{"compound": "RbLiTa2O6", "space_group": "Fm-3m", "system": "at 7.5 GPa", "method": "HSE06@PBE", "calculated band-gap energy [eV]": 4.06}